Simulation summary

r2SCAN+rVV10 run on YbIn (110) deposited on cubic GaN (110) (remark: this method failed a lab check: work of separation) finished: work of separation = 2.01 J m-2
mBEEF run on orthorhombic Hf3CO2 (Immm), (001) biaxial strain, ε = +1% finished: density of states N(E) averaged over approximately E_F ± 0.2 eV = 0.301 states/eV per atom
r²SCAN run on orthorhombic RbK3O(NO2)2 (Immm) finished: first-neighbor distance r(N–O) = 1.26 angstrom, first-neighbor distance r(K–O) = 2.54 angstrom, first-neighbor distance r(Rb–O) = 2.76 angstrom
r²SCAN run on tetragonal PdPt12Cu3 (P4/mmm) finished: 4d orbital population per Pd atom (occupied states) = 9.3, mean energy of the filled palladium 4d states measured from the Fermi level = -2.78 eV, 5d orbital population per Pt atom (occupied states) = 9.0, mean energy of the filled platinum 5d states measured from the Fermi level = -3.40 eV, 3d orbital population per Cu atom (occupied states) = 9.7, mean energy of the filled copper 3d states measured from the Fermi level = -2.28 eV
r2SCAN with HSE06 band edges run on In2TeO6 (P321), N on O's site, site 6g at 0.09 0.21 0.22 finished: zero-phonon energy for hole capture at a centre of charge -1 = 2.53 eV, relaxation energy for hole capture in charge state -1 = 1.08 eV, ⟨ħω⟩ (h⁺ capture, initial q = -1) = 49 meV, Huang–Rhys factor (lower bound) for hole capture in the -1 charge state = 21.9, classical hole capture barrier from the configuration coordinate diagram (initial charge -1) = 0.48 eV, PL peak position for radiative hole capture by the -1 charge state = 1.45 eV
r2SCAN+rVV10 shifted to the HSE06 gap run on tetragonal Rb2YbMgSb2 (P-4m2) finished: calculated optical absorption onset relative to E_g = 0.18 eV, threshold energy for direct absorption of 10 per micrometer = 2.03 eV, direct absorption coefficient at 589 nm = 11 per μm, ideal PCE at 0.5 μm absorber thickness (direct transitions only) = 26.2 %
r2SCAN+rVV10 run on AgGaS2 (101) deposited on RuSe2 (100) finished: work of separation = 0.71 J m-2, minimum interfacial distance = 2.42 angstrom, interfacial dipole = 0.74 eV
r²SCAN run on orthorhombic NaAlO2 (Pna21) finished: phononic thermal conductivity κ_ph parallel to the crystallographic a axis at 300 K from the BTE at the r2SCAN level = 7.53 W m-1 K-1, BTE-calculated b-direction phonon thermal conductivity κ_ph at 300 K in r2SCAN = 10.72 W m-1 K-1, κ_L,c(300 K) from DFT (r2SCAN) + phonon BTE = 8.70 W m-1 K-1, Λ at κ_cum/κ_L = 0.5 (r2SCAN phonon BTE, 300 K) = 57.0 nm, average lattice thermal conductivity κ_L at 300 K without isotope scattering (Boltzmann transport equation, r2SCAN) = 9.00 W m-1 K-1, four-phonon contribution to the total scattering rate of heat-carrying phonons at 300 K (BTE, r2SCAN) = 7.2 %
vdW-DF2 run on alpha-BeSO4 finished: ΔE_f = -1.9 eV atom⁻¹; vs experiment: formation enthalpy = -1205.2 kJ/mol, or -2.0818 eV/atom (alpha)
r2SCAN+rVV10 run on tetragonal Ba4CuZn (P4/mmm) finished: magnetic moment per atom = 0.1 μ_B/atom
r2SCAN+rVV10 run on monoclinic VTe3 (P21/m) finished: C44 = 17.9 GPa, C55 = 9.5 GPa, C66 = 6.0 GPa, C15 = -3.0 GPa, C25 = -2.6 GPa, C35 = -0.1 GPa
r²SCAN run on tetragonal MnNi12In3 (P4/mmm) finished: average partial charge on manganese by Bader partitioning = 0.68 e, average partial charge on nickel by Bader partitioning = -0.19 e, average partial charge on indium by Bader partitioning = 0.54 e
r²SCAN run on monoclinic Sc6SiTe3Se2 (C2/m) finished: real relative permittivity (n² − k²) at 633 nm = 4.5, optical dielectric constant (imaginary part, 633 nm) = 7.5
r²SCAN run on tetragonal MnFeCo2Ir2Ga2 (P-4m2) finished: first-neighbor distance r(Co–Ga) = 2.54 angstrom, first-neighbor distance r(Fe–Co) = 2.54 angstrom, first-neighbor distance r(Fe–Ir) = 2.55 angstrom, first-neighbor distance r(Ir–Ga) = 2.55 angstrom, first-neighbor distance r(Mn–Ir) = 2.56 angstrom
r2SCAN+rVV10 run on monoclinic GeSbS (C2/m) finished: C46 = -1.8 GPa
r²SCAN run on Ni3B (Cmcm) finished: 3d orbital population per Ni atom (occupied states) = 8.8, mean energy of the filled nickel 3d states measured from the Fermi level = -2.12 eV, 2p orbital population per B atom (occupied states) = 2.8, mean energy of the filled boron 2p states measured from the Fermi level = -4.99 eV